DFT results

formula & space group & system & functional & remark & result \\
\hline
3C-SiC & - & Be$_{\mathrm{Si}}$ & HSE06 & - & total magnetic moment in charge state -1 1 μB; total magnetic moment in charge state -2 0 μB \\
α-quartz GeO$_2$ & - & nearest-neighbor Al$_{\mathrm{Ge}}$–Y$_{\mathrm{Ge}}$ pair & HSE06 & Al_Ge–Y_Ge can rearrange into a lower defect & total magnetic moment in charge state 0 0 μB; total magnetic moment in charge state -1 1 μB; total magnetic moment in charge state -2 0 μB \\
monoclinic HfO$_2$ & #14 & nearest-neighbor N$_{\mathrm{O}}$–N$_{\mathrm{O}}$ pair & HSE06 & - & total magnetic moment in charge state +4 0 μB; total magnetic moment in charge state +3 1 μB; total magnetic moment in charge state +1 1 μB; total magnetic moment in charge state -2 0 μB \\
ordered Hf$_{0.5}$Zr$_{0.5}$O$_2$ & #7 & nearest-neighbor Sr$_{\mathrm{Hf}}$–Y$_{\mathrm{Hf}}$ pair, atomically ordered alloy & HSE06 & the host may rearrange around Sr_Hf–Y_Hf(+1) & total magnetic moment in charge state +1 2 μB \\
wurtzite GaN & P63mc & vacancy of Ga next to interstitial F & HSE06 & v_Ga–F_i(0) can rearrange into a lower defect; v_Ga–F_i can rearrange into a lower defect; another spin is within 0.1 eV & total magnetic moment in charge state 0 2 μB \\
α-quartz SiO$_2$ & - & Cu$_{\mathrm{i}}$ & HSE06 & - & total magnetic moment in charge state +2 1 μB; total magnetic moment in charge state +1 0 μB \\